r²SCAN+rVV10 predicts that LaAgAs2 [P4/nmm] has a magnetic moment per formula unit of 0.00 μB.
r²SCAN gives Ni3Ru2 [Cmcm, orthorhombic] (remark: the magnetic order is undecided) a net magnetic moment of 2.56 μB/formula unit.
r²SCAN predicts that La4Ir [I41/amd, tetragonal] (remark: the magnetic order is undecided) has a net magnetic moment per formula unit of 0.79 μB.
HSE06 gives VPd6CuAu [Cm] (remark: another spin order may be lower) a total magnetic moment per formula unit of 2.04 μB.
PBEsol gives Hf4Zn2C3 [R-3m] a total magnetic moment of 0.00 μB per formula unit.
r²SCAN predicts that SrSnS2 [Pm] has a net moment of 0.00 μB per formula unit.
r²SCAN gives Ba2NiN2 [I4/mmm] (remark: other calculations of this phase find no net moment) a total spin moment of 2.0 μB per formula unit.
r²SCAN predicts that NaAlS2 [I-4m2] has a net magnetic moment of 0.00 μB/formula unit.
r²SCAN+rVV10 gives Cs2KSbS4 [I-42m, tetragonal] a total spin moment of 0.00 μB/formula unit.
PBEsol gives PaTcP [P63/mmc, hexagonal] a total magnetic moment of 0.00 μB per formula unit.
r²SCAN gives Os2Ge3 [P-4c2] a net magnetic moment per formula unit of 0.00 μB.
r²SCAN+rVV10 gives Cu2Ga2Te3S [Fmm2, orthorhombic] a net magnetic moment per formula unit of 0.00 μB.
r²SCAN+U+rVV10 gives NaIn2TiBr6 [P-1, triclinic] a magnetic moment of 0.00 μB/formula unit.
r²SCAN gives Fe2CuSi [F-43m] a net magnetic moment of 0.00 μB/formula unit.
r²SCAN+rVV10 gives Na2TiBr6 [R-3, rhombohedral] a magnetic moment of 0.00 μB/formula unit.
r²SCAN predicts that GdTa5Os4 [P4/m, tetragonal] has a net moment of 0.00 μB per formula unit.
r²SCAN gives Ag2MnS3 [Cc] a magnetic moment of 3.0 μB per formula unit.
PBEsol+U predicts that EuCuTeF [P4/nmm, tetragonal] has a net moment of 7.00 μB per formula unit.
r²SCAN gives PdTe5 [P2/m, monoclinic] a magnetic moment of 0.00 μB per formula unit.
r²SCAN+U predicts that NaCeMo2O8 [I-4] (remark: the magnetic order is undecided) has a magnetic moment of 1.00 μB per formula unit.
vdW-DF-cx predicts that MoCd6 [Fm-3m, cubic] has a magnetic moment of 0.14 μB per formula unit.
r²SCAN+U predicts that Pt2TiO6 [Pnnm, orthorhombic] has a total spin moment per formula unit of 0.00 μB.
r²SCAN+rVV10 predicts that Sc2SbP [P63/mmc] has a net magnetic moment of 0.00 μB per formula unit.
r²SCAN+rVV10 gives Cs3LaI4Br2 [P42/m, tetragonal] a total magnetic moment per formula unit of 0.00 μB.
PBE+U predicts that BaCrAlO4 [C2] (remark: another spin order may be lower) has a magnetic moment per formula unit of 3.00 μB.
r²SCAN+rVV10 predicts that NaSO3F·H2O [P21, monoclinic] has a magnetic moment of 0.00 μB/formula unit.
HSE06 gives Pt5Ni7 [C2/m] a total magnetic moment of 8.55 μB/formula unit.
SCAN predicts that Be3P2 [P-421m, tetragonal] has a magnetic moment per formula unit of 0.00 μB.
WC gives VSe [R-3m, rhombohedral] a magnetic moment of 0.00 μB/formula unit.
HSE12s gives Ni4Cu [I4/m, tetragonal] (remark: doubtful: the cells may be in different spin or electronic states, so their differences needn't come from the stated change) a net moment of 3.79 μB per formula unit.
r²SCAN gives NbF3 [I4/m, tetragonal] a magnetic moment of 0.00 μB per formula unit.
HSE06 gives BaIn2O4 [Fd-3m] a magnetic moment per formula unit of 0.00 μB.